Calculated properties

crystal & system & theory & remark & magnetic moment (q = -5) [Bohr magnetons] \\
\hline
ferroelectric orthorhombic HfO$_2$ & (Mg$_{Hf}$ + Ta$_{Hf}$) complex & HSE06 & some electrons of Mg_Hf–Ta_Hf(-5) may be the host's own; Mg_Hf–Ta_Hf(-5) may not be converged & 0 \\